First-principles data

At the r2SCAN level, AlAu₄Sc₂La (space group R3̄m, rhombohedral) shows an interband part of Im ε(ω) at a photon energy of 0.5 eV of 71, an interband part of Im ε(ω) at a photon energy of 0.75 eV of 52, an interband part of Im ε(ω) at a photon energy of 1 eV of 50, an interband part of Im ε(ω) at a photon energy of 1.25 eV of 48, an interband part of Im ε(ω) at a photon energy of 1.5 eV of 31 and an interband part of Im ε(ω) at a photon energy of 2 eV of 12.